When monoclinic CaSrBaTeO$_6$ (No. 8) is calculated with r2SCAN meta-GGA, the volume of the conventional unit cell (20 atoms) is 288.9 Å³ and the volume per atom is 14.44 Å³. When tetragonal BiGaPt$_2$ZrHf (No. 82) is calculated with r2SCAN meta-GGA, the volume of the conventional unit cell is 508.7 Å³, the number of atoms in the cell is 24 and the volume per atom is 21.19 Å³.